Computed values

r²SCAN predicts that PbZrO4 (space group No. 13) has a Fröhlich coupling constant for electrons of 1.54, a Fröhlich polaron binding energy for electrons of 109.3 meV, an electron large-polaron effective mass of 0.758 m_e, an electronic dielectric constant used for the polaron calculation of 5.41, a zero-frequency permittivity ε(0) used in polaron modelling of 22.0 and an average LO phonon energy of 69 meV.
r²SCAN gives V2O5 (space group Fdd2) a Fröhlich coupling constant for electrons of 2.89, a Fröhlich polaron binding energy for electrons of 295.1 meV, an electron large-polaron effective mass of 5.140 m_e, a dimensionless Fröhlich parameter α (holes) of 5.57, an electronic dielectric constant used for the polaron calculation of 3.31 and a zero-frequency permittivity ε(0) used in polaron modelling of 6.1.